Computed values

formula, symmetry, case, method, remark, result, experiment
CdIn4P4Se, R3m, "P vacancy, site 3a at 0 0 0.05", r2SCAN+rVV10 with HSE06 band edges, further charges may be stable, 0–0 transition energy for electron capture starting from charge state +3 0.83 eV; Franck-Condon shift dFC for capture of an electron by a center of charge +3 0.44 eV; average vibrational quantum for electron capture by a centre of charge +3 13 meV; lower bound on the HR factor for electron capture at charge +3 33.8; classical barrier for nonradiative electron capture in the +3 charge state 0.09 eV; emission peak energy for radiative electron capture in charge state +3 0.39 eV, -
Al4Sb3As, #215, "vacancy on the arsenic sublattice, at the allowed chemical potentials that minimize its formation energy", r2SCAN+rVV10 with HSE06 band edges, further charges may be stable, "E_f(q = -3, EF = E_VBM) 7.02 eV", -
HfInAg3O5, #9, -, r²SCAN, -, formation energy from the elements -1.6 eV atom⁻¹, -
Al8C3N4, #166, dilute limit of Si doping, r²SCAN, it replaces Al; with a chemical potential of -0.39 eV for the replaced atom, solution energy referenced to the solute's elemental chemical potential -1.85 eV, -
C14 FeBe2, P63/mmc, -, r²SCAN, -, interstitial electron count per f.u. 1.99, -
BeMg2Se3, #9, -, r²SCAN, -, formation energy from the elements -1.3 eV atom⁻¹, -
zinc germanate, #121, -, r2SCAN+D3(BJ)-ATM, -, "frequency of the lowest Γ-point optical mode (negative values denote imaginary frequencies) 139.4 1/cm; one-third of the trace of the high-frequency dielectric tensor 3.352; n_avg (long-wavelength limit, mean over directions) 1.831; optical birefringence (extraordinary minus ordinary) 0.014", "Zn2GeO4 (R-3): refractive index = 1.802 (at 589 nm, greatest principal value)"
CoCsO2, #64, -, r2SCAN+U, -, crystal density 4.80 g/cm³; energy above the lowest-energy combination of other phases -23 meV per atom, -
La3CS2(131) surface, #12, -, r²SCAN, -, work function Φ 2.2 eV, -
NbTa3Cu2O11, #4, -, r2SCAN+U, -, net magnetization 0.0 μB/atom, -
MoScBa2O6, #136, -, r2SCAN+U shifted to the HSE06 gap, -, ordinary refractive index at 589 nm 1.85; nc(589 nm) 1.28, -
a-Ga–O (40 at.% Ga and 60 at.% O), -, "arsenic atom occupying a gallium site, avg. over sites", HSE06, this method failed its lab check; a learned potential made the glass, (+2/+1) level relative to the valence band maximum 2.99 eV; (+2/+1) level's depth below the conduction band minimum 0.76 eV; (+1/0) level relative to the valence band maximum 1.88 eV; (+1/0) level's depth below the conduction band minimum 1.86 eV; (+2/0) level relative to the valence band maximum 2.44 eV; (+2/0) level's depth below the conduction band minimum 1.31 eV, -
La2SbS, #166, -, r2SCAN+rVV10, -, formation energy from the elements -2.0 eV atom⁻¹, -
CuLaY2, #99, -, PBEsol, doubtful, phonon-limited in-plane resistivity ρab at 300 K 72.88 micro-ohm cm; phonon-limited electrical resistivity ρc at 300 K 144.2 micro-ohm cm; electron-phonon coupling strength λ 1.037; conduction-electron mean free path at 300 K 1.490 nm, -
Rb2AgNbSe4, Fddd, -, r2SCAN+rVV10 and r2SCAN, -, hole Fröhlich parameter αh 3.03; stabilisation energy of the hole polaron 43 meV; polaron effective mass mp* (holes) 2.6 m_e; average LO phonon energy 14 meV, -
TaSi4(001) surface, #21, -, r²SCAN, -, E_surf 0.2 J/m^2, -
Ge3Ga3Sb3SeS2, #157, -, HSE06+D3(BJ), -, frequency of the lowest Γ-point optical mode (negative values denote imaginary frequencies) 55.53 1/cm, -
Pt2MgLaP2, #164, -, r²SCAN, -, elastic modulus c11 233 GPa; elastic modulus c12 141 GPa; elastic modulus c13 59.8 GPa; elastic modulus c33 128 GPa; elastic modulus c44 18.3 GPa; elastic modulus c14 15.8 GPa, -
BiCa3O3Cl3, #62, T = 300 K, r²SCAN, -, 50% quantile of the κL-weighted phonon frequency distribution for a 100 nm grain size 61 1/cm; 90% quantile of the κL-weighted phonon frequency distribution for a 100 nm grain size 382 1/cm, -
aluminum molybdate, #60, -, HSE06, without LO-TO splitting, highest Γ-point phonon frequency 1067 1/cm, -
NbY2LiO6, #14, -, HSE06, -, computed bandgap 5.2 eV, -
TaC(100) (Fm-3m)/Sc4C3(100) (I-43d), -, -, r2SCAN+rVV10, -, shortest film–substrate distance 1.98 Å, -
MoO2(100) (P42/mnm)/B6P(10-11) (R-3m), -, -, r2SCAN+rVV10, -, shortest film–substrate distance 1.43 Å; interface dipole potential 0.0476 eV, -
PdTl2Cl6, #225, -, r2SCAN+rVV10, -, energy separation ΔE to the next valence band 0.00 eV, -
PdAgNaSe2, #36, -, r2SCAN shifted to the HSE06 gap, -, "refractive index na at 589 nm 4.44; n (E ∥ b, λ = 589 nm) 3.67; nc(589 nm) 3.33", -
orthorhombic TiY2O5, #62, -, r²SCAN, -, NN Ti–O separation 1.77 Å; NN Y–O separation 2.27 Å, -
OsFrF6, #166, -, RS-DDH, -, highest spin moment of any atom 2.414 μ_B, -
La3B2N4(011) surface, #71, "outermost layer N, subsurface La", r²SCAN, -, work function Φ 3.1 eV, -
Ti2Zn5Ge, Pbam, -, r²SCAN, -, average QTAIM atomic volume of Ti 10.8 Å^3; average QTAIM atomic volume of Zn 15.1 Å^3; average QTAIM atomic volume of Ge 19.4 Å^3, -
AlGa4N2As3, #160, external pressure of 10 GPa, PBEsol, -, density of states within about 0.2 eV of the Fermi energy 0.089 states/eV per atom, -
ZrSeS, P3m1, at 600 K, r2SCAN+rVV10, -, third-order anharmonic force in classically sampled thermal configurations as a percent of the harmonic force 25; 4ph percentage of the scattering rate of heat-carrying modes 13; percentage of lattice thermal conductivity from wave-like tunnelling 3, -
film of LiBr(100) (Fm-3m) on HfO2(10-1) (P21/c), -, -, r2SCAN+rVV10 with HSE06 band edges, -, band offset VBM(LiBr) − VBM(HfO2) 0.30 eV; band offset CBM(LiBr) − CBM(HfO2) 0.77 eV, -